formula  space group  system  theory  remark  result
Ca11Si2N10  Cm  treated as non-magnetic  r²SCAN  -  theoretical electronic band gap 0.78 eV
Heusler Pd2ZrAl  Fm-3m  -  OFR2  -  formation energy -0.81 eV atom⁻¹
CaIn2SnBr6  R3  -  r2SCAN+rVV10  -  E_above_hull 60 meV per atom; E_coh per atom 3.17 eV atom⁻¹; calculated density 4.13 g/cm³; spin-orbit-corrected formation energy per atom -1.173 eV atom⁻¹
IrRh3  I4/mmm  (100) surface, 9.5 Å film  PET-MAD-S 1.6 (machine-learned potential)  -  specific surface energy 2.72 J m⁻²
BaGa2Si2O8  C2/c  (11-1) face, GaSi termination above 2 O  r²SCAN  -  specific surface energy 1.01 J m⁻²
BaSr9Ca2  P4/mmm  -  r²SCAN  -  average Bader charge of Ba 0.46 e; average Bader charge of Sr 0.23 e; average Bader charge of Ca -1.28 e
a-HfSiO4 with a Zr overlayer  -  -  r²SCAN  a learned potential made the glass; this method failed a lab check: effective work function on HfO₂  effective work function (EWF) 4.00 eV
LiCu2Si  Fm-3m  (100) face, half a plane of Cu termination above LiSi  r²SCAN  -  specific surface energy 1.48 J m⁻²